Calculated properties

Ag2Pb2SeTeF2 (space group P4mm)
functional: DFT (PBEsol)
volume of the unit cell (Z = 1): 165.3 Å³

LuMgNO (space group P4/mmm)
functional: PET-OMat-S (machine-learned potential)
volume of the conventional unit cell: 48.13 Å³
number of formula units Z: 1

RaAg2SiSe4 (space group I222)
functional: hybrid DFT (HSE06)
volume of the unit cell (Z = 2): 439.5 Å³

SrSbF5 (space group Pbcm)
functional: r²SCAN+rVV10
conventional cell volume: 422.5 Å³
number of atoms in the cell: 28

SnZnCu2Te2Se2 (space group C2)
functional: r²SCANh
volume of the unit cell (16 atoms): 411.2 Å³

Al2ZnNb (space group I-4m2)
functional: DFT (r2SCAN)
volume of the unit cell (8 atoms): 124.8 Å³

GaIrTaLi (space group F-43m)
functional: hybrid DFT (HSE06)
volume of the unit cell (Z = 4): 227.8 Å³
volume per atom: 14.24 Å³

PbSi5N8 (space group Pm)
functional: DFT (PBE)
unit cell volume: 162.9 Å³
number of formula units Z: 1

ReWS2Te2 (space group Cm)
functional: HSE06+D3(BJ)
unit cell volume (24 atoms): 476.5 Å³
volume per atom: 19.85 Å³

ZnAg2GeSeTe3 (space group Cm)
functional: optB88-vdW
cell volume V: 489.8 Å³
number of formula units Z: 2

ordered GaAs0.125P0.875 (space group F-43m)
functional: hybrid DFT (HSE06)
unit-cell volume (64 atoms): 1324 Å³

CdO (space group Pm-3m)
functional: PET-OMAD-S (machine-learned potential)
unit cell volume (Z = 1): 24.03 Å³
volume per atom: 12.01 Å³

UO2Cl2 (space group I4/mmm)
functional: r²SCAN+rVV10
volume of the conventional unit cell: 241.9 Å³
number of formula units Z: 2
volume per atom: 24.19 Å³

AlRhTiMg (space group F-43m)
functional: PET-OMAD-S+D3(BJ) (machine-learned potential)
volume of the unit cell: 231.3 Å³
number of formula units Z: 4

PdPt5 (space group C2/m)
functional: DFT (PBEsol)
cell volume V (Z = 2): 179.0 Å³

Sn4Cu2Ni (space group C2/m)
functional: DFT (PBEsol)
volume of the conventional unit cell (Z = 2): 260.1 Å³

Bi4Pt2Rb3Cs (space group Amm2)
functional: DFT (r2SCAN)
cell volume V: 777.3 Å³
number of formula units Z: 2
volume per atom: 38.86 Å³

monoclinic NiNaO2
functional: PBE+U
unit cell volume (8 atoms): 83.92 Å³

CdV5C2 (space group Immm)
functional: hybrid DFT (HSE06)
unit cell volume (Z = 2): 188.0 Å³

ordered Al0.5Ga1.5O3 (space group R3)
functional: DFT (PBEsol)
cell volume (hexagonal axes): 282.3 Å³
number of atoms in the cell: 30
volume per atom: 9.410 Å³

Ti3Ag (space group Pm-3n)
functional: DFT (PBEsol)
volume of the conventional unit cell (Z = 2): 130.1 Å³
volume per atom: 16.26 Å³

KLiGeCl6 (space group F-43m)
functional: vdW-DF
unit cell volume: 935.2 Å³
number of atoms in the cell: 36
volume per atom: 25.98 Å³

Cd2HgZn3S6 (space group P3m1)
functional: MACE-MPA-0+D3(BJ) (machine-learned potential)
volume of the conventional unit cell: 268.8 Å³
number of formula units Z: 1
volume per atom: 22.40 Å³

NpBC (space group Cmcm)
functional: DFT (r2SCAN)
conventional cell volume: 150.6 Å³
number of atoms in the cell: 12
volume per atom: 12.55 Å³

cubic double perovskite WZnSr2O6
functional: DFT (r2SCAN)
unit cell volume (40 atoms): 501.2 Å³
volume per atom: 12.53 Å³

K2NiF4-type TiSr2O4
functional: DFT (r2SCAN)
unit cell volume: 190.3 Å³
number of formula units Z: 2
volume per atom: 13.59 Å³

BiLaCaBaO6 (space group P42/nnm)
functional: DFT (r2SCAN)
unit cell volume (40 atoms): 615.6 Å³

ordered Ta0.5Nb0.5Te4 (space group P422)
functional: PET-OMat-S (machine-learned potential)
unit cell volume: 300.3 Å³
number of atoms in the cell: 10

Li2CsCl3 (space group Immm)
functional: DFT (PBEsol)
cell volume V (Z = 2): 284.7 Å³
volume per atom: 23.73 Å³

TiBa2TeO6 (space group Fm-3m)
functional: hybrid DFT (HSE06)
volume of the unit cell: 564.8 Å³
number of atoms in the cell: 40

PdSr2O3 (space group Immm)
functional: DFT (r2SCAN)
cell volume (12 atoms): 180.9 Å³

SiGe2N4 (space group P21/m)
functional: PET-MAD-S 1.6 (machine-learned potential)
unit cell volume: 162.7 Å³
number of formula units Z: 2